Simulation summary

BaIr2F12 (P-1) was studied in r2SCAN+rVV10, where its mean spins with what they induce (Ir) equals 2 μB.
Within r2SCAN meta-GGA, BaMg3Rh2 (P6/mmm, no. 191) is found to have an interband ε2 (0.5 eV) of 53, an interband ε2 (0.75 eV) of 50, an interband ε2 (1 eV) of 29, an interband ε2 (1.25 eV) of 16, an interband ε2 (1.5 eV) of 12 and an interband ε2 (2 eV) of 11.